Computed values

Cu2RhW (P4/mmm, No. 123) / HISS (remark: doubtful: it relaxed to a cell whose proportions differ from the given one's by over 8%) / volume of the unit cell: 53.59 Å³ / number of atoms in the cell: 4
VHgNaO4 (Imma, No. 74) / r2SCAN+U / unit cell volume (28 atoms): 377.2 Å³
InFe3 (Pmmn, No. 59) / DFT-r2SCAN / unit cell volume (8 atoms): 113.6 Å³
Pr4Cu2O7 (C2/m) / DFT-r2SCAN / unit cell volume (26 atoms): 394.7 Å³